DFT results

Task: estimate the DFT (PBEsol) result for antimony oxybromide (space group No. 129).
Answer: volume of the conventional unit cell (6 atoms) 120.7 Å³

Q: What does r2SCAN+D3(BJ) give for B4NAs3 (space group No. 38)?
A: The unit-cell volume (16 atoms) is 185.3 Å³.